formula  space group  case  functional  remark  result
Fe3B  Pnma  +1.5% uniaxial strain along [001]  DFT (PBEsol)  -  longest center-to-vertex distance in the B coordination polyhedron 2.513 angstrom; mean lateral strain ε$_{lat}$ -0.462 %
Hf3TiS8  R-3m  -  r2SCAN and r2SCAN+rVV10  -  frequency of the highest polar LO mode 345 cm^-1
tetragonal ordered HgTe$_{0.2}$Se$_{0.8}$  I-4m2  (001) face  r2SCAN meta-GGA  -  surface energy per unit area 0.15 J m⁻²
cubic AuCuMgLa  F-43m  -  r2SCAN meta-GGA  -  intraband plasma frequency 5.12 eV; Fermi-surface rms average of v$_F$ 4.87 ×10⁵ m/s; resistivity–mean free path product (ρλ) 10.2 ×10⁻¹⁶ Ω m²
rhombohedral GdRbSe$_2$  R-3m  -  r2SCAN+rVV10  -  energy separation to the next valence band of the same spin 0.00 eV
LiAgIn2Se3S  P1  -  r2SCAN meta-GGA  -  hole effective mass m$_h$* harmonically averaged over directions 0.446 m₀; highest Gamma-point phonon wavenumber of the calculated cell 350.5 cm^-1; ΔH$_{mix}$ relative to LiAgIn$_2$S$_4$ (I-4) and LiAgIn$_2$Se$_4$ (I-4) 1.628 meV/atom
rhombohedral ZnPt$_3$Ca$_2$  R-3m  -  PBEsol + spin-orbit coupling  -  ω$_p$ 3.5 eV; root mean square electron velocity on the Fermi surface 0.52 ×10⁶ m/s; total DOS at the Fermi level (both spins) 0.31 per eV per atom; EPC constant λ 0.19; transport e-ph coupling strength (λ$_{tr}$) 0.20; phonon energy at 50% of the integrated transport EPC strength λ$_{tr}$ 12 meV
Li6VAt8  Fm-3m  -  r2SCAN+rVV10  -  V$_{zz}$ at the Li nucleus 0.00 ×10²¹ V/m²; V$_{zz}$ at the V nucleus 0.00 ×10²¹ V/m²
a-ZrO$_2$  -  gold at an interstitial site  HSE06 hybrid DFT  this method failed its lab check; a learned potential made the glass  SD of the (+3/+2) level above E$_V$ over sites 0.34 eV; SD of the (+2/+1) level above E$_V$ over sites 0.09 eV; SD of the (+1/0) level above E$_V$ over sites 0.18 eV; SD of the (0/-1) level above E$_V$ over sites 0.20 eV; SD of the (+3/+1) level above E$_V$ over sites 0.19 eV; SD of the (+1/-1) level above E$_V$ over sites 0.15 eV
trigonal Mg$_2$Cd$_4$STe$_5$  P3m1  -  PBE0-1/3  -  theoretical electronic band gap 2.89 eV
F-43m ZnSe(110) on F-43m AlP(110)  -  -  r2SCAN+rVV10 with HSE06 band edges  this method missed its lab check  conduction band offset E$_c$(film) − E$_c$(substrate) 0.11 eV
zircon (ZrSiO$_4$)  -  nitrogen at the oxygen position neighboring phosphorus at the silicon position  HSE06 hybrid DFT  N_O–P_Si(+5) may not be converged; the host may rearrange around N_O–P_Si(+5)  magnetic moment (q = +5) 1 μB